Crystal  Space group  Case  observed  Theory  Remark  Result
AlOsMoLi  F-43m  -  -  MACE-MPA-0 (machine-learned potential)  -  E<sub>f</sub> -0.26 eV/atom
rock-salt neptunium monoarsenide  -  antimony incorporated on the arsenic sublattice (Sb<sub>As</sub>), 1 of 16 replaced  -  LDA  -  near-Fermi-level density of states (DOS, window half-width ≈ 0.4 eV) 3.355 states/eV per atom; spin polarization near E<sub>F</sub> 89.68 %; total magnetization of the cell 60.52 μ_B; maximum local spin moment 3.377 μ_B
Ga<sub>2</sub>CaAs<sub>2</sub>  R-3m  calcium-site vacancy (V<sub>Ca</sub>), at the chemical potential limit most favorable to the defect  -  r2SCAN with HSE06 band edges  further charges may be stable  defect formation energy of the -2 charge state for E<sub>F</sub> at the valence band edge 0.04 eV
Ru2PtGa4  I4/mmm  Ni substituting for Pt, 1 in 4  -  r²SCAN  -  near-Fermi-level density of states (DOS, window half-width ≈ 0.4 eV) 0.358 states/eV per atom
beta-Li3TaO4  C2/c  (001) surface, ending in Li3TaO4 over Li3TaO4  -  r²SCAN  -  outward relaxation of surface Ta atoms relative to the slab center -0.04 Å
rhombohedral dibismuth triselenide  -  -  -  r2SCAN + spin-orbit coupling  The undoped crystal's own electrons and holes change the coefficient by 10 μV/K or more up to 10¹⁸ per cm³ at 300 K, up to 10¹⁹ at 600 K and up to 10²⁰ at 900 K, and the second set's often at heavier doping and lower temperature too. Those values, of which some even have their sign reversed, hang on the gap, and on giving electrons and holes the same relaxation time. r2SCAN usually makes a gap too narrow. HSE06 gives these bands a gap of 0.09 eV  undoped a-axis Seebeck coefficient at 300 K -80 μV/K; undoped c-axis Seebeck coefficient at 900 K 216 μV/K
Y3Mg3RhAu2  P-62m  -  -  r²SCAN  -  absorption cross section per unit volume of a small sphere in water from 400 to 700 nm 25 μm²/μm³; absorption cross section per unit volume of a small sphere in water from 700 to 1350 nm 6.5 μm²/μm³
HfP<sub>2</sub>O<sub>6</sub>F<sub>2</sub>  P-3m1  -  -  r2SCAN+rVV10  -  Hf-site V<sub>zz</sub> 8.22 ×10²¹ V/m²; electric field gradient asymmetry η at the hafnium nucleus 0.00; unsigned quadrupole coupling constant (QCC) of Hf 670 MHz; max. NQR freq. (Hf) 143 MHz; P-site V<sub>zz</sub> 5.35 ×10²¹ V/m²; electric field gradient asymmetry η at the phosphorus nucleus 0.00
Ga<sub>2</sub>FeAc<sub>3</sub>O<sub>9</sub>  P-3m1  -  -  r2SCAN+U  -  separation of the two highest valence bands in the VBM spin channel 0.28 eV
KNbO3  R-3  -  KNbO3 (Amm2): electronic permittivity 4.5 (single crystal, at 1060 nm, square of refractive index at 1.06 um), refractive index 2.3; KNbO3 (orthorhombic, Amm2): size of the birefringence 0.1789 (single crystal, at 532 nm)  PBEsol  -  lowest Γ-point phonon frequency excluding acoustic modes (imaginary reported as negative) 114.1 1/cm; relative permittivity ε<sub>r</sub> (electronic contribution, averaged over directions) 3.853; orientationally averaged refractive index in the long-wavelength limit 1.963; double refraction (n<sub>e</sub> − n<sub>o</sub>) -0.353
InSnVF6  P1  -  -  r2SCAN+U+rVV10 and HSE06  signs depend on the cell's orientation  piezoelectric modulus e<sub>31</sub> 0.06 C m⁻²; piezoelectric modulus e<sub>32</sub> -0.32 C m⁻²; piezoelectric modulus e<sub>33</sub> -0.13 C m⁻²; piezoelectric modulus e<sub>34</sub> 0.00 C m⁻²; piezoelectric modulus e<sub>35</sub> 0.26 C m⁻²; piezoelectric modulus e<sub>36</sub> 0.07 C m⁻²
Ni<sub>4</sub>Ce<sub>3</sub>Si<sub>4</sub>  Immm  -  -  r²SCAN  -  mean atomic volume 17.2 Å^3/atom
nickel orthovanadate  Cmce  -  -  r2SCAN+U  -  shortest V–O distance 1.70 Å; shortest Ni–O distance 2.01 Å
Zn8Se7S  F-43m  -  -  r²SCAN  -  mean α<sub>L</sub> (1000 K) 8.7 ppm/°C; mean α<sub>L</sub> (1300 K) 8.7 ppm/°C
Mn<sub>5</sub>VTi<sub>4</sub>  P4/mmm  -  -  r²SCAN  -  density of states at the Fermi level 0.75 per eV per atom
Pd(111) on a berlinite-structured GaPO<sub>4</sub>(01−12) substrate  -  -  -  r2SCAN+rVV10  this method failed a lab check: a work of adhesion's change between two substrates  interfacial cleavage energy 0.960 J/m2; work of adhesion (capped at twice the metal surface energy) 0.961 J/m2; angle of contact 119 degrees